PET-OMAD-S (machine-learned potential) gives TiRhAl2 (P-6m2) a unit cell volume (4 atoms) of 59.65 Å³.